{"formula": "orthorhombic SrMgAl", "sg": "Imma", "xc": "DFT (r2SCAN)", "energy width ΔE of the hyperbolic window [eV]": 0.00, "interband ε2 averaged over 800–2500 nm": 35}
{"formula": "orthorhombic CuInGa2", "sg": "Cmcm", "xc": "DFT (r2SCAN)", "energy width ΔE of the hyperbolic window [eV]": 0.00, "interband ε2 averaged over 800–2500 nm": 81}
{"formula": "hexagonal Ba2Cu7Al12", "sg": "P-6", "xc": "DFT (r2SCAN)", "energy width ΔE of the hyperbolic window [eV]": 0.00, "interband ε2 averaged over 800–2500 nm": 61}
{"formula": "tetragonal In5GaBi", "sg": "P4/mmm", "xc": "DFT (r2SCAN)", "energy width ΔE of the hyperbolic window [eV]": 0.00, "interband ε2 averaged over 800–2500 nm": 75}